First-principles data

- I-42d CuGaTe2(110) on P-62m SrAs(10-10): r2SCAN+rVV10 interfacial work of separation 1.04 J m-2, shortest interatomic distance across the interface 2.43 Å, interfacial dipole energy 1.78 eV
- ScMnTlTe3 (space group Cmcm, no. 63): r2SCAN+rVV10 average net Bader charge per Tl atom 0.53 e, average net Bader charge per Mn atom 0.85 e, average net Bader charge per Sc atom 1.69 e, average net Bader charge per Te atom -1.02 e
- Ca2RaAs2 (11-20) surface (space group P-3m1, no. 164), 12.2 Å thick layer: DFT (PBEsol) E_vac − E_CBM 2.7 eV
- Mg4NbS4O (space group Cm): DFT (r2SCAN) electronic density of states near the Fermi level (within about 0.4 eV) 0.433 states/eV per atom, highest zone-center phonon frequency of the computed cell 406.5 cm^-1
- n-decane (C10H22), external pressure of 0.5 GPa: BEEF-vdW CBM effective mass 2.81 mₑ
- Ag4Al3 (space group Immm): DFT (r2SCAN) nearest-neighbour bond length d(Ag–Al) 2.73 Å
- Be (0001)/SnO2 (100) junction: r2SCAN+rVV10 shortest interatomic distance across the interface 1.52 Å, interfacial dipole energy -0.435 eV
- Ca3BaF8 (space group Pm-3m, no. 221): DFT (r2SCAN) Pugh ratio (K/G) 2.28, v_l 5.77 km s⁻¹, shear wave velocity 3.04 km s⁻¹, average speed of sound 3.40 km s⁻¹, Θ_D 410 K, minimum lattice thermal conductivity κ_min 1.1 W/(m·K)
- TiZr2ScO (space group P4/mmm, no. 123): DFT (r2SCAN) interband ε_2 at 0.5 eV 69, interband ε_2 at 0.75 eV 56, interband ε_2 at 1 eV 39, interband ε_2 at 1.25 eV 29, interband ε_2 at 1.5 eV 25, interband ε_2 at 2 eV 19
- ZrTi2As (space group Cmcm): DFT (r2SCAN) nearest-neighbour bond length d(Ti–As) 2.60 Å, nearest-neighbour bond length d(Zr–As) 2.80 Å
- RuFeLaBaO6 (space group I-4, no. 82): DFT (r2SCAN) electronic density of states near the Fermi level (within about 0.4 eV) 0.224 states/eV per atom, spin polarization near the Fermi level -99.44 %, largest single-site spin moment (m_max) 3.928 Bohr magnetons
- C12H10ClNO2Ru (space group P-1, no. 2): r2SCAN+rVV10 hole eff. mass (3° from a) 12 mₑ, hole effective mass at 12° from [1−1−1] 40 mₑ
- InAu12Cu3 (space group P4/mmm, no. 123): DFT (r2SCAN) bulk elastic modulus 147 GPa
- Ti8GeSi7 (space group Pm, no. 6): DFT (r2SCAN) calculated bandgap energy 0.0 eV
- Tl3U3HfS8 (space group R-3m): r2SCAN+rVV10 N(E_F) with SOC 0.21 per eV per atom
- BeMgSe2 (space group I-42d, no. 122): DFT (r2SCAN) maximum longitudinal piezoelectric stress coefficient 0.09 C m⁻², largest longitudinal piezoelectric modulus d 1.2 pC/N, maximum shear piezoelectric charge constant 4.7 pC/N, magnitude of the piezoelectric charge constant under hydrostatic pressure 0.0 pC/N, maximum g_33 over all directions 18.5 mV m/N, largest squared thickness coupling factor 0.1 %